When KLiWO4 in #173 is calculated with DFT-PBE, the cell volume is 260.7 Å³ and the number of atoms in the cell is 14. When MgNi3C in #221 is calculated with DFT (LDA), the cell volume is 52.00 Å³ and the number of atoms in the cell is 5. We ran DFT-r2SCAN on LaIrPt in #74 and found that its cell volume (Z = 4) is 232.9 Å³ and its volume per atom is 19.40 Å³. When Y6WSe12 in #148 is calculated with DFT-r2SCAN, the cell volume (hexagonal axes, 57 atoms) is 1518 Å³. We ran rev-vdW-DF2 on SeTe in C2/m and found that its cell volume is 243.2 Å³ and its number of atoms in the cell is 8. We ran DFT-r2SCAN on KLiZnSe2 in I-4m2 and found that its cell volume is 232.2 Å³ and its number of formula units Z is 2. We ran PET-OMAD-S (machine-learned potential) on PbF2 in #225 and found that its cell volume (Z = 4) is 205.3 Å³. We ran DFT-PBEsol on AgTl3Te2 in P21/c and found that its cell volume is 711.2 Å³ and its number of formula units Z is 4.